Simulation summary

Compound & Space group & System & expt. & Method & Remark & Result \\
\hline
ordered Hf₀.₅Zr₀.₅GeAs & P4mm, #99 & - & - & DFT-LDA & - & DOS within ~0.4 eV of E_F 0.344 states/eV per atom \\
Fe₂AuC & C2/m, #12 & - & - & HSE12 & - & DOS within ~0.4 eV of E_F 0.335 states/eV per atom; DOS spin polarization near E_F -34.36 %; maximum local spin moment 3.411 μB \\
Hf₆FeGe₂ & P31m, #157 & Hfᵢ× defect, 27 atoms per supercell & - & DFT (PBEsol) & - & DOS within ~0.4 eV of E_F 0.851 states/eV per atom \\
SrRhPF & P4/nmm, #129 & In_Rh defect, 1 out of 8 & - & HSE06 hybrid DFT & - & DOS within ~0.4 eV of E_F 0.236 states/eV per atom \\
Sr2ScIr4Ge3 & P-4m2 & neutral Sc-on-Ir antisite (site 1 of 3), 30-atom cell & - & rMS-RPBEl & - & DOS within ~0.4 eV of E_F 0.486 states/eV per atom \\
ZrVRh₆ & P4/mmm, #123 & - & - & HSE06 hybrid DFT & - & DOS within ~0.4 eV of E_F 0.480 states/eV per atom \\
La₃Se₂S & P-3m1, #164 & V_S× defect, 24 atoms per supercell & - & r2SCAN meta-GGA & - & DOS within ~0.4 eV of E_F 0.606 states/eV per atom \\
MnRh₂Pb₄ & P4/mmm, #123 & - & - & BLYP & not the ground state & DOS within ~0.4 eV of E_F 0.726 states/eV per atom; maximum local spin moment 3.613 μB \\
Cu₂Ag₄Au₂Al & Cm, #8 & - & - & HSE06 hybrid DFT & - & DOS within ~0.4 eV of E_F 0.243 states/eV per atom; energy of mixing ΔE_mix (reference states: Ag₄Au₄Al and Cu₄Ag₄Al, both in space group Cm) -15.31 meV per atom \\
HfMoZr₄N₆ & Pm, #6 & +2.4% uniaxial deformation along [001], cell otherwise fixed & - & r2SCAN meta-GGA & - & DOS within ~0.4 eV of E_F 0.318 states/eV per atom; strain energy 8.720 meV per atom; uniaxial stress σ (positive in tension) 9.870 GPa \\
BaMgAu₂Sn & F222, #22 & - & - & DFT (PBEsol) & - & DOS within ~0.4 eV of E_F 0.500 states/eV per atom \\
Rh2AgZn3 & Cmmm & neutral Zn vacancy (14-fold site), 24-atom cell & - & DFT (PBEsol) & - & DOS within ~0.4 eV of E_F 0.368 states/eV per atom \\
VCo3 & Pm-3m & Hf substituting for V, 1 in 8 & - & DFT (PBEsol) & - & DOS within ~0.4 eV of E_F 1.072 states/eV per atom \\
BaNiSi & P2₁3, #198 & in the unit cell of BaPdSi & - & DFT (PBEsol) & - & DOS within ~0.4 eV of E_F 0.419 states/eV per atom \\
Pt3PdNi2Si6 & Pmm2 & - & - & SOGGA & - & DOS within ~0.4 eV of E_F 0.265 states/eV per atom \\
Ta₂GaC MAX phase & P6₃/mmc, #194 & Cr_Ta defect, 1 out of 16 & - & r2SCAN meta-GGA & - & DOS within ~0.4 eV of E_F 0.373 states/eV per atom \\
Ti₂CoNiSi₂ & Pmc2₁, #26 & V_Ni× defect, 24 atoms per supercell & - & r2SCAN meta-GGA & doubtful: the average over energy may be far from the value at the Fermi level itself, and can even change the other way & DOS within ~0.4 eV of E_F 0.716 states/eV per atom \\
CrPt & Pmma, #51 & - & CrPt (CuAu (L1_0) type, P4/mmm): ordered moment 2.24 μB (for Cr, 298 K, neutron diffraction) & BEEF-vdW & - & DOS within ~0.4 eV of E_F 1.104 states/eV per atom; maximum local spin moment 2.479 μB \\
YScB₄ & P6/mmm, #191 & Cᵢ× defect, 24 atoms per supercell & - & r2SCAN+rVV10 & - & DOS within ~0.4 eV of E_F 0.262 states/eV per atom \\
B11 TiAu & P4/nmm & - & - & SOGGA & - & DOS within ~0.4 eV of E_F 0.573 states/eV per atom \\
Fe₇Pt₃Ni₂ & P2/m, #10 & V_Ni× defect, 24 atoms per supercell & - & DFT (PBEsol) & - & DOS within ~0.4 eV of E_F 1.039 states/eV per atom; DOS spin polarization near E_F -36.09 %; total spin moment m_s of the cell 41.79 μB; maximum local spin moment 2.768 μB \\
Cu₄Ni₂Sn₃Sb₃ & R32, #155 & under biaxial strain of +2% in the (11-20) plane & - & r2SCAN meta-GGA & - & DOS within ~0.4 eV of E_F 0.395 states/eV per atom; avg. in-plane stress (+ = tension) 2.687 GPa \\
LiIr2Sn2 & Pmmn & - & - & r2SCAN meta-GGA & - & DOS within ~0.4 eV of E_F 0.381 states/eV per atom \\
La₂Rh₄AlGe₃ & P-4m2, #115 & - & - & vdW-DF-cx & - & DOS within ~0.4 eV of E_F 0.648 states/eV per atom \\